Be<sub>2</sub>TeSe (P-4m2, No. 115) by r²SCAN => largest thickness-shear coupling k² 1.9 %, maximum e<sub>31</sub>,f of a clamped film 0.29 C m⁻², maximum energy harvesting figure of merit 1.1 GPa
SrP3 (C2/m) by HSE => calculated E<sub>g</sub> (direct) 0.96 eV, calculated E<sub>g</sub>^SOC 0.96 eV
Li<sub>2</sub>Pd<sub>3</sub>B (P4<sub>3</sub>32, No. 212) by revPBE+D3 => formation enthalpy -0.48 eV atom⁻¹
Rb2Er2TeS6 (C2/m) by r²SCAN+rVV10 shifted to the HSE06 gap => n<sub>∞</sub> 2.47, electronic dielectric constant 6.08, n at 589 nm 2.71, long-wavelength birefringence 0.232, birefringence at 589 nm 0.339, Abbe value 6.6
Y2GeO5 (P21/c), holes by HSE06 with spin–orbit coupling => thermoelectric power at 600 K and a carrier density of 1e+18 cm⁻³ 760 μV/K, thermoelectric power at 600 K and a carrier density of 1e+19 cm⁻³ 562 μV/K, thermoelectric power at 600 K and a carrier density of 1e+20 cm⁻³ 363 μV/K, thermoelectric power at 600 K and a carrier density of 1e+21 cm⁻³ 161 μV/K
Zn<sub>2</sub>La<sub>2</sub>CuAgP<sub>4</sub> (Cm, No. 8) by GGA-PBEsol => formation enthalpy -0.77 eV atom⁻¹
RbNa7Co2O6 (C2/m) by r²SCAN+U => incompressibility 51 GPa
scheelite LuVO<sub>4</sub>, uniaxial [100] strain of +2.4%, laterally clamped by r²SCAN (remark: doubtful) => directionally averaged hole effective mass (harmonic mean) 2.183 mₑ
CoOs<sub>2</sub>F<sub>12</sub> (P-1, No. 2) by r²SCAN+U+rVV10 => V<sub>zz</sub>(Co) 9.57 ×10²¹ V/m², (V<sub>xx</sub> − V<sub>yy</sub>)/V<sub>zz</sub> at the Co site 0.11, Co NQCC (absolute value) 97.2 MHz, position of the highest-frequency peak in the cobalt NQR spectrum 20.8 MHz
melt-quenched amorphous Ta/Si-doped ZrO<sub>2</sub> (9 cation % Ta and 6 cation % Si) by r²SCAN+rVV10 (remark: a learned potential made the glass) => Cahill-Pohl minimum thermal conductivity at 300 K 1.1 W/m-K, high-temperature limit of the Cahill-Pohl minimum thermal conductivity 1.2 W/m-K, longitudinal speed of sound 5.83 km/s, transverse sound velocity 3.06 km/s
TbSb<sub>3</sub>S<sub>6</sub> (P2<sub>1</sub>/m, No. 11) by r²SCAN+rVV10 (remark: 4f levels left out) => energy above the ground-state hull 3 meV atom⁻¹, density ρ 4.87 g/cm³, spin-orbit-corrected formation energy per atom -0.840 eV atom⁻¹
C<sub>16</sub>H<sub>10</sub>FNOS (P-1, No. 2) by HSE => calculated E<sub>gap</sub> 3.20 eV
LaTlSeTe (R3m, No. 160) by PET-OMat-S (machine-learned potential) => formation enthalpy -1.31 eV atom⁻¹
NaRe<sub>2</sub>O<sub>2</sub>F<sub>6</sub> (C2/m, No. 12) by r²SCAN => V/N 13.7 Å³/atom
alpha-Na<sub>2</sub>S<sub>2</sub> (P-62m, No. 189), holes by HSE06 with spin–orbit coupling => (S²σ/τ)_max at T = 300 K 11 ×10¹⁰ W/(m K² s), (S²σ/τ)_max at T = 600 K 32 ×10¹⁰ W/(m K² s), (S²σ/τ)_max at T = 900 K 54 ×10¹⁰ W/(m K² s)
Sc<sub>2</sub>V<sub>4</sub>Si<sub>3</sub>C<sub>3</sub> (C2/c, No. 15) by r²SCAN => mean Sc Bader volume 10.2 Å3, mean V Bader volume 9.1 Å3, mean Si Bader volume 18.8 Å3, mean C Bader volume 11.6 Å3